Task: estimate the GW (G0W0@PBE) result for gallium phosphide (GaP).
Answer: computed min. direct gap 2.669 eV
Measurements on it find a smallest direct gap of 2.76 eV (E0 transition).

Task: estimate the PBE0 result for wurtzite beryllium sulfide.
Answer: computed min. direct gap 7.053 eV